Simulation summary

Compound  Symmetry  Method  Atomic volume [A^3/atom]
Al4ScY3O12  Pm  PBEsol  9.9
GaCu4Y2Si3  P-4m2  r2SCAN  15.8